Simulation summary

With HSE06 with spin–orbit coupling, we obtain for free holes in magnesium cadmium oxide (MgCd2O3) (P-3m1, trigonal) a S (300 K, doping 1e+18 cm⁻³) of 776 uV/K, a S (300 K, doping 1e+19 cm⁻³) of 578 uV/K, a S (300 K, doping 1e+20 cm⁻³) of 380 uV/K and a S (300 K, doping 1e+21 cm⁻³) of 187 uV/K.

Calculations on free holes in strontium molybdenum oxide (Sr2MoO5) (P1, triclinic) with r2SCAN with spin–orbit coupling (remark: The holes are so heavy that they may hop rather than move in bands, which the calculation assumes) yield a S (300 K, doping 1e+18 cm⁻³) of 785 uV/K, a S (300 K, doping 1e+19 cm⁻³) of 587 uV/K, a S (300 K, doping 1e+20 cm⁻³) of 388 uV/K and a S (300 K, doping 1e+21 cm⁻³) of 184 uV/K.

With HSE06 with spin–orbit coupling, we obtain for conduction electrons in scandium tin selenide (ScSnSe3) (Cmc21, orthorhombic) a S (300 K, doping 1e+18 cm⁻³) of 2 uV/K, a S (300 K, doping 1e+19 cm⁻³) of 2 uV/K, a S (300 K, doping 1e+20 cm⁻³) of 2 uV/K and a S (300 K, doping 1e+21 cm⁻³) of 3 uV/K.

With r2SCAN with spin–orbit coupling, we obtain for holes in BeCdGe2P4 (I-4) a S (300 K, doping 1e+18 cm⁻³) of 466 uV/K, a S (300 K, doping 1e+19 cm⁻³) of 277 uV/K, a S (300 K, doping 1e+20 cm⁻³) of 124 uV/K and a S (300 K, doping 1e+21 cm⁻³) of 51 uV/K.

Calculations on holes in Bi2In2Se5 (P-3m1) with HSE06 with spin–orbit coupling yield a S (300 K, doping 1e+18 cm⁻³) of 10 uV/K, a S (300 K, doping 1e+19 cm⁻³) of 10 uV/K, a S (300 K, doping 1e+20 cm⁻³) of 13 uV/K and a S (300 K, doping 1e+21 cm⁻³) of 17 uV/K.

Calculations on free holes in GaAgSiO4 (I-4, tetragonal) with r2SCAN with spin–orbit coupling (remark: The holes are so heavy that they may hop rather than move in bands, which the calculation assumes) yield a S (300 K, doping 1e+18 cm⁻³) of 772 uV/K, a S (300 K, doping 1e+19 cm⁻³) of 574 uV/K, a S (300 K, doping 1e+20 cm⁻³) of 377 uV/K and a S (300 K, doping 1e+21 cm⁻³) of 191 uV/K.

Calculations on free holes in AlAgGe2O6 (C2/c, monoclinic) with r2SCAN with spin–orbit coupling yield a S (300 K, doping 1e+18 cm⁻³) of 665 uV/K, a S (300 K, doping 1e+19 cm⁻³) of 467 uV/K, a S (300 K, doping 1e+20 cm⁻³) of 272 uV/K and a S (300 K, doping 1e+21 cm⁻³) of 97 uV/K.

Calculations on free holes in cubic perovskite MgRbF3 with r2SCAN with spin–orbit coupling yield a S (300 K, doping 1e+18 cm⁻³) of 809 uV/K, a S (300 K, doping 1e+19 cm⁻³) of 611 uV/K, a S (300 K, doping 1e+20 cm⁻³) of 413 uV/K and a S (300 K, doping 1e+21 cm⁻³) of 218 uV/K.

With r2SCAN with spin–orbit coupling, we obtain for free holes in copper tin telluride (Cu2SnTe3) (Imm2, orthorhombic) (remark: The undoped crystal's own electrons and holes change the coefficient by 10 μV/K or more up to 10²⁰ per cm³ at 300 K, up to 10²⁰ at 600 K and up to 10²¹ at 900 K, and the second set's often at heavier doping and lower temperature too. Those values, of which some even have their sign reversed, hang on the overlap, and on giving electrons and holes the same relaxation time. r2SCAN can close a real gap. HSE06 gives these bands no gap) a S (300 K, doping 1e+18 cm⁻³) of 1 uV/K, a S (300 K, doping 1e+19 cm⁻³) of 1 uV/K, a S (300 K, doping 1e+20 cm⁻³) of 10 uV/K and a S (300 K, doping 1e+21 cm⁻³) of 31 uV/K.

With r2SCAN with spin–orbit coupling, we obtain for conduction electrons in Ag3BO3 (R-3c, rhombohedral) a S (300 K, doping 1e+18 cm⁻³) of -426 uV/K, a S (300 K, doping 1e+19 cm⁻³) of -233 uV/K and a S (300 K, doping 1e+20 cm⁻³) of -80 uV/K.

With HSE06 with spin–orbit coupling, we obtain for conduction electrons in indium gallium fluoride (InGaF4) (C2/c, monoclinic) a S (300 K, doping 1e+18 cm⁻³) of -410 uV/K, a S (300 K, doping 1e+19 cm⁻³) of -219 uV/K, a S (300 K, doping 1e+20 cm⁻³) of -73 uV/K and a S (300 K, doping 1e+21 cm⁻³) of -54 uV/K.

With r2SCAN with spin–orbit coupling, we obtain for conduction electrons in hafnium rhodium boride (HfRh3B) (Pm-3m, cubic) (remark: The undoped crystal's own electrons and holes change the coefficient by 10 μV/K or more up to 10¹⁹ per cm³ at 300 K, up to 10²⁰ at 600 K and up to 10²⁰ at 900 K, and the second set's often at heavier doping and lower temperature too. Those values hang on the gap, and on giving electrons and holes the same relaxation time. r2SCAN usually makes a gap too narrow. HSE06 gives these bands a gap of 0.11 eV) a S (300 K, doping 1e+18 cm⁻³) of -5 uV/K, a S (300 K, doping 1e+19 cm⁻³) of -49 uV/K and a S (300 K, doping 1e+20 cm⁻³) of -56 uV/K.

Calculations on conduction electrons in sodium copper arsenide (Na2CuAs) (Cmcm, orthorhombic) with HSE06 with spin–orbit coupling yield a S (300 K, doping 1e+18 cm⁻³) of -439 uV/K, a S (300 K, doping 1e+19 cm⁻³) of -254 uV/K, a S (300 K, doping 1e+20 cm⁻³) of -108 uV/K and a S (300 K, doping 1e+21 cm⁻³) of -32 uV/K.

Calculations on electrons in ZnBeO2 (I-42d) with HSE06 with spin–orbit coupling yield a S (300 K, doping 1e+18 cm⁻³) of -372 uV/K, a S (300 K, doping 1e+19 cm⁻³) of -185 uV/K and a S (300 K, doping 1e+20 cm⁻³) of -55 uV/K.

With HSE06 with spin–orbit coupling, we obtain for conduction electrons in Bi4Se3S3 (Pmc21, orthorhombic) a S (300 K, doping 1e+18 cm⁻³) of -497 uV/K, a S (300 K, doping 1e+19 cm⁻³) of -301 uV/K, a S (300 K, doping 1e+20 cm⁻³) of -119 uV/K and a S (300 K, doping 1e+21 cm⁻³) of -19 uV/K.

With HSE06 with spin–orbit coupling, we obtain for conduction electrons in calcium bismuth hafnium oxide (CaBi2HfO6) (R3, rhombohedral) a S (300 K, doping 1e+18 cm⁻³) of -570 uV/K, a S (300 K, doping 1e+19 cm⁻³) of -373 uV/K, a S (300 K, doping 1e+20 cm⁻³) of -183 uV/K and a S (300 K, doping 1e+21 cm⁻³) of -49 uV/K.